Computed values

[PBEsol+DMFT] C2FeLa (Cc, No. 9): coefficient of the T-linear term in the electronic heat capacity = 11.872 mJ/(mol K²)
[r2SCAN] NPdV3 (Pm-3m, No. 221): E_above_hull = 29 meV per atom, energy of cohesion = 5.31 eV atom⁻¹, density of states at the Fermi level = 0.34 per eV per atom, bare electronic specific heat coefficient γ = 4.05 mJ/(mol K²), mass density = 7.39 g/cm^3
[r2SCAN] PtSi2 (Fm-3m): E_above_hull = 31 meV per atom, energy of cohesion = 5.43 eV atom⁻¹, density of states at the Fermi level = 0.25 per eV per atom, bare electronic specific heat coefficient γ = 1.74 mJ/(mol K²), mass density = 8.71 g/cm^3, spin-orbit-corrected formation energy per atom = -0.434 eV atom⁻¹
[r2SCAN] Al2MgPd5 (Pbam, No. 55): E_above_hull = 47 meV per atom, energy of cohesion = 4.44 eV atom⁻¹, density of states at the Fermi level = 0.22 per eV per atom, bare electronic specific heat coefficient γ = 4.16 mJ/(mol K²), mass density = 8.68 g/cm^3
[PBEsol+DMFT] Co2Sc2Si (Immm, No. 71): coefficient of the T-linear term in the electronic heat capacity = 13.155 mJ/(mol K²)
[r2SCAN] C3Hf2Si3V4 (C2/c, No. 15): E_above_hull = 82 meV per atom, energy of cohesion = 6.38 eV atom⁻¹, density of states at the Fermi level = 0.56 per eV per atom, bare electronic specific heat coefficient γ = 15.8 mJ/(mol K²), mass density = 7.71 g/cm^3, spin-orbit-corrected formation energy per atom = -0.696 eV atom⁻¹
[PBEsol+DMFT] Co7Ti (Fm-3m, No. 225): coefficient of the T-linear term in the electronic heat capacity = 62.752 mJ/(mol K²)
[PBEsol+DMFT] Ge2Hf2NbTa (P-4m2, No. 115): coefficient of the T-linear term in the electronic heat capacity = 5.526 mJ/(mol K²)
[r2SCAN+rVV10] tetragonal silver iodide (AgI) (P4/nmm, No. 129): S_vib at 50 K = 32.0 J/(mol K), S_vib at 100 K = 59.8 J/(mol K), S_vib at 200 K = 92.4 J/(mol K), S_vib at 298 K = 112.0 J/(mol K), S_vib at 600 K = 146.6 J/(mol K), S_vib at 1000 K = 172.0 J/(mol K) [measured: AgI (iodargyrite, P63mc): standard entropy 115.5 J/(mol K) (298 K)]
[PBEsol+SOC] LaPt (Cmcm): SC gap = 0.027 meV, London penetration depth λL = 47 nm, ξ = 3200 nm, electronic specific heat coefficient γ including electron-phonon enhancement = 4.5 mJ/(K² mol of formula units), D(EF) including both spins = 0.68 per eV per atom, plasma frequency = 5.0 eV [measured: Sommerfeld coefficient 6 mJ/(mol K²)]
[r2SCAN] Mg2V2O7 (P-1): heat capacity Cv at 50 K = 24 J/(mol K), heat capacity Cv at 100 K = 76 J/(mol K), heat capacity Cv at 200 K = 155 J/(mol K), heat capacity Cv at 298 K = 197 J/(mol K), heat capacity Cv at 600 K = 248 J/(mol K), heat capacity Cv at 1000 K = 264 J/(mol K) [measured: heat capacity 203.47 J/(mol K) (triclinic, 298 K)]
[r2SCAN] TaNbMo2 (Fm-3m): E_above_hull = 3 meV per atom, energy of cohesion = 6.58 eV atom⁻¹, density of states at the Fermi level = 0.54 per eV per atom, bare electronic specific heat coefficient γ = 5.08 mJ/(mol K²), mass density = 11.61 g/cm^3, spin-orbit-corrected formation energy per atom = -0.166 eV atom⁻¹
[r2SCAN] Al4CuPt3Y2 (P-4m2, No. 115): E_above_hull = 29 meV per atom, energy of cohesion = 5.39 eV atom⁻¹, density of states at the Fermi level = 0.62 per eV per atom, bare electronic specific heat coefficient γ = 14.7 mJ/(mol K²), mass density = 8.58 g/cm^3, spin-orbit-corrected formation energy per atom = -1.028 eV atom⁻¹
[r2SCAN] Ni-doped Cu3Sn (Ni on 6/30 Cu sites): (V_compound − V_elements)/V_elements = -10.9 %, energy of formation ΔEf = -0.0371 eV/atom, reaction energy for formation from competing phases = 0.055 eV/atom
[r2SCAN] CaCo5As3 (Cmcm): E_above_hull = 69 meV per atom, energy of cohesion = 4.12 eV atom⁻¹, density of states at the Fermi level = 0.36 per eV per atom, bare electronic specific heat coefficient γ = 7.65 mJ/(mol K²), mass density = 7.21 g/cm^3
[PBEsol+DMFT] TaPdGe (P-6m2): coefficient of the T-linear term in the electronic heat capacity = 5.643 mJ/(mol K²)